Task: estimate the r²SCAN result for a (110)-oriented Hf$_{4}$CN surface (I4$_{1}$md).
Answer: vacuum work function 4.42 eV

Task: estimate the r²SCAN result for BaMnP$_{2}$S$_{8}$ (P$\bar{3}$) (at 600 K).
Answer: frequency below which phonons contribute 50% of κ$_{L}$ 44 1/cm and frequency below which phonons contribute 90% of κ$_{L}$ 213 1/cm

Task: estimate the HSE06 result for Ti2CuAl3 (P3m1).
Answer: density of states within about 0.2 eV of the Fermi energy 0.392 states/eV per atom

Task: estimate the r²SCAN result for the Ni-Zn compound NiZn$_{2}$ (P4/mmm).
Answer: Ni 3d partial density of states at the Fermi level per eV per Ni atom 0.36 and Zn 3d partial density of states at the Fermi level per eV per Zn atom 0.008

Task: estimate the DD-RSH-CAM result for Hf on Mg's site in MgZn7Se8 (F-43m) (remark: further charges may be stable).
Answer: spectral width of the emission at T = 300 K (h⁺ capture, initial q = +1) 0.28 eV

Task: estimate the r²SCAN result for RbCO (I4/mmm).
Answer: ΔE$_{hull}$ 353 meV/atom, cohesive energy (E$_{coh}$) 4.65 eV/atom and ρ$_{calc}$ 3.41 g/cc

Task: estimate the r²SCAN+rVV10 result for C$_{12}$H$_{19}$BiCl$_{2}$N$_{2}$ (P$\bar{1}$).
Answer: conduction-band density-of-states effective mass 4.8 m0, conduction band effective density of states N$_{c}$ at 300 K 2.6e+20 cm^-3, gap to the next-higher conduction band 0.07 eV, m$_{h}$* 7.6 m0, hole DOS effective mass 6.3 m0 and N$_{V}$ (300 K) 4e+20 cm^-3

Task: estimate the GGA-PBEsol result for ordered HfSi$_{0.5}$Ge$_{0.5}$O$_{4}$ (I$\bar{4}$m2).
Answer: volume 11.2 Å³/atom

Q: What does r²SCAN give for the La-Sc-Cu-Al compound LaSc$_{2}$Cu$_{4}$Al (R$\bar{3}$m)?
A: The hyperbolic spectral bandwidth Δ(ħω) is 0.00 eV and the average interband contribution to Im(ε) in the 800–2500 nm range is 45.

Task: estimate the r²SCAN result for a (021)-oriented surface of Li-Ba-Mg compound Li$_{2}$BaMg$_{10}$ (Fmmm).
Answer: vacuum work function 3.52 eV

Q: What does r²SCAN+rVV10 give for KAg2SbBr8 (P-1)?
A: The resistivity × MFP, worst axis is 725 ×10⁻¹⁶ Ω m².

Q: What does r²SCAN shifted to the HSE06 gap give for the thallium strontium osmium oxide TlSr$_{2}$OsO$_{6}$ (P1)?
A: The n(0) is 3.01, the optical permittivity ε$_{opt}$ is 9.05, the refractive index at a wavelength of 589 nm is 2.95, the optical anisotropy Δn in the long-wavelength limit is 0.412, the birefringence at 589 nm is 0.497 and the direct-transition absorption onset at α = 1 × 10⁴ cm⁻¹ is 1.04 eV.